First-principles data

Crystal  Space group  Case  Method  Remark  Result
monoclinic Sb₂AsS₂  C2/m, monoclinic  neutral sulfur monovacancy (V_{S}), 4i, frac. coords. 0.4 0 0.07, μ_S at the S-rich limit  r2SCAN+rVV10  -  formation energy 1.55 eV
tetragonal AuAlS₂  P4₂/m, tetragonal  (101) surface, 16.7 Å thick  PBEsol+D3(BJ)  doubtful: it includes the strain energy of another functional's geometry  surface formation energy 0.55 J m-2